ScGa7N8 (Cm)
functional: r2SCAN
magnetic moment: 0.00 μB/formula unit

Al1 Bi2 Cr1 O6 (R3)
functional: r2SCAN+U
magnetic moment: 0.00 μB/formula unit

Ba2 Lu1 Na1 O6 (C2)
functional: r2SCAN
net magnetisation per formula unit: 0.00 μB

Ca1 O6 Pt3 (Cmmm)
functional: r2SCAN
magnetic moment: 0.00 μB per formula unit

O5 Os1 Rb3 (Cmcm)
functional: r2SCAN
total magnetic moment: 0.00 μB/formula unit

Mn3GaN (P4/mmm)
functional: optB88-vdW
remark: not the ground state
total spin moment: 0.00 μB/formula unit

Mn1 Rh1 Te1 (F-43m)
functional: r2SCAN
net moment: 4.11 μB/formula unit

Ba1 K4 Rb1 (P-3m1)
functional: r2SCAN
remark: the magnetic order is undecided
total moment μ_tot: 0.23 μB per formula unit

Ga1 Mn1 Po2 (P-3m1)
functional: r2SCAN
magnetic moment: 0.00 μB per formula unit

Co4 Ir3 (Immm)
functional: r2SCAN
remark: other calculations of this phase find no net moment
magnetic moment: 10.25 μB per formula unit

TlNbSe3 (Pnma)
functional: r2SCAN+rVV10
magnetic moment: 0.00 μB/formula unit

DyPdAl (P-62m)
functional: r2SCAN
remark: 4f moments left out
total moment μ_tot: 0.00 μB per formula unit